Computed values

r²SCAN gives AgScTe2O8 (Cmmm) (300 K) a lattice thermal conductivity within one 100 nm grain (a) of 5.2 W/(m K), a lattice thermal conductivity within one 100 nm grain (b) of 2.9 W/(m K) and a lattice thermal conductivity within one 100 nm grain (c) of 6.3 W/(m K).
r²SCAN gives La2YInO6 (P2_1/c) (300 K) a lattice thermal conductivity within one 100 nm grain (a) of 2.1 W/(m K), a lattice thermal conductivity within one 100 nm grain (b) of 2.0 W/(m K) and a lattice thermal conductivity within one 100 nm grain (c) of 2.0 W/(m K).
r²SCAN gives lithium dihydrogen arsenate (LiH2AsO4) (Pna2_1) (300 K) a lattice thermal conductivity within one 100 nm grain (a) of 1.4 W/(m K), a lattice thermal conductivity within one 100 nm grain (b) of 1.6 W/(m K) and a lattice thermal conductivity within one 100 nm grain (c) of 1.6 W/(m K).
r²SCAN+U+rVV10 gives CoMnO4 (Pmc21) (at 300 K) a lattice thermal conductivity within one 100 nm grain (a) of 87 W/(m K), a lattice thermal conductivity within one 100 nm grain (b) of 79 W/(m K) and a lattice thermal conductivity within one 100 nm grain (c) of 2.2 W/(m K).